Within HSE06, HfSnO4 (P2/c) is found to have a calculated least direct gap of 5.25 eV.
A hydrogen interstitial defect (H_i) in Sr2GeO4 (Pna2_1) was studied in HSE06, where its transition level above valence band (+1/-1) equals 3.97 eV and its transition level below conduction band (+1/-1) equals 1.50 eV.
ScCoNiB2 (I-4m2) was studied in r2SCAN, where its quadrupole coupling size (Co) equals 12.5 MHz, its highest NQR line (Co) equals 2.68 MHz, its field gradient Vzz (Ni) equals 0.66 ×10²¹ V/m², its field gradient's asymmetry (Ni) equals 0.00, its quadrupole coupling size (Ni) equals 2.59 MHz and its highest NQR line (Ni) equals 1.29 MHz.
PaNiAg4 (F-43m) was studied in r2SCAN (remark: the magnetic order is undecided), where its largest atomic moment equals 0.45 μB, its magnetisation equals 0.05 T, its size of the spin polarisation at Fermi level equals 18 % and its lead of parallel spins over the best other order equals 2 meV per magnetic atom.